First-principles data

PET-OMAD-S (machine-learned potential) gives Al3InSb4 (P-43m) a unit cell volume of 242.7 Å³ and a number of formula units Z of 1.
DFT-r2SCAN gives Bi$_{2}$S$_{6}$V$_{3}$ (P6$_{3}$/mcm) a unit cell volume of 463.3 Å³ and a number of formula units Z of 2.
DFT (LDA) predicts that BrCl$_{3}$Sn (Pmn2$_{1}$) has a unit cell volume of 290.0 Å³ and a number of atoms in the cell of 10.
PET-MAD-S 1.6 (machine-learned potential) predicts that Nb$_{2}$Pt (I4/mcm) has a unit cell volume (12 atoms) of 212.7 Å³.